Simulation summary

compound	space group	functional	polarised reflectance contrast ΔR at 633 nm [points]
CdB4N4	#187	r2SCAN meta-GGA	45